First-principles data

r2SCAN+rVV10 gives monoclinic Ba₂ZnGeO [P2₁/m] a formation energy from the elements of -1.40 eV atom⁻¹.